{"compound": "TiVGe", "space_group": "I4/mmm, no. 139", "method": "r2SCAN+rVV10", "volume of the unit cell (12 atoms) [Å³]": 178.2}
{"compound": "Cu3AsSe4", "space_group": "P-43m", "method": "HSE12", "volume of the unit cell [Å³]": 172.5, "number of atoms in the cell": 8, "volume per atom [Å³]": 21.56}
{"compound": "Pt7Al3O6", "space_group": "P-3m1, no. 164", "method": "r2SCAN", "volume of the unit cell (Z = 1) [Å³]": 185.9}
{"compound": "PdNiSn2", "space_group": "Pmc21, no. 26", "method": "r2SCAN", "volume of the unit cell [Å³]": 145.1, "number of atoms in the cell": 8}